Simulation summary

Calculations on LiRh2Si2 (space group I4/mmm) with GGA-PBE yield a volume of the conventional unit cell of 157.3 Å³ and a number of atoms in the cell of 10. Calculations on W2S5O (space group #139) with r²SCAN yield a unit-cell volume of 367.1 Å³ and a number of atoms in the cell of 16. Calculations on NaAuBaSe2 (space group #13) with PET-OMat-S (machine-learned potential) yield a cell volume V (Z = 2) of 309.6 Å³. With r²SCAN, we obtain for La3Ni2In7 (space group #65) a unit-cell volume (24 atoms) of 598.3 Å³. Calculations on Tl2Zn3Se4 (space group #115) with r²SCAN+rVV10 yield a unit-cell volume (9 atoms) of 223.0 Å³ and a volume per atom of 24.78 Å³. With r²SCAN, we obtain for HgMn6S7 (space group I-4m2) a volume of the unit cell (Z = 2) of 642.2 Å³. With MACE-MPA-0 (machine-learned potential), we obtain for Sr2HfSnO6 (space group #87) a unit cell volume of 275.3 Å³ and a number of formula units Z of 2. With r²SCAN, we obtain for PbBiO2F (space group P21/m) a unit cell volume of 182.4 Å³ and a number of formula units Z of 2.